DFT results

* TmAgF4 (P4/nbm): DFT-r2SCAN (remark: 4f moments left out) total magnetic moment 0.00 μB/formula unit
* TiVIn2 (#123): DFT-r2SCAN magnetic moment 0.00 μB/formula unit